Computed values

| Formula | Space group | Theory | Remark | Net moment per formula unit [μB] |
|---|---|---|---|---|
| MnPtNi4 | P2/m | rev-vdW-DF2 | another spin order may be lower | 6.03 |
| Sc₂In₂N | R3̄m | r2SCAN | - | 0.00 |
| paramelaconite (Cu₄O₃) | - | LAK | other calculations of this phase find no net moment | 2.00 |
| Sc2Ni2Al | P4/mbm | r2SCAN | - | 0.00 |
| LuYAl₂O₆ | Pmn2₁ | r2SCAN | - | 0.00 |
| SrAgRu₂O₈ | C2/m | r2SCAN | - | 3.0 |
| ErAu4 | I4/m | HSE03 | other calculations of this phase find no net moment | 2.56 |
| Sc2SiO5 | P21/c | r2SCAN | - | 0.00 |
| NaCeZrS4 | Imma | r2SCAN+rVV10 | - | 0.98 |
| Li2CuBr2Cl | P3m1 | r2SCAN+rVV10 | - | 0.00 |
| Pb₂ZrO₆ | Pnnm | HSE06 | - | 0.00 |
| Li₂PaIrO₆ | R3̄ | r2SCAN | - | 0.00 |
| Ba₁₂Cu₁₀Zr₁₁O₃₉ | P4̄2m | r2SCAN | - | 0.00 |
| Fe₂Ga₃ | P3̄m1 | PBEsol | - | 0.00 |
| VFeBe4 | P-3m1 | r2SCAN | - | 0.00 |
| Cu₃Ir₄O₁₂ | Im3̄ | r2SCAN | the magnetic order is undecided | 5.16 |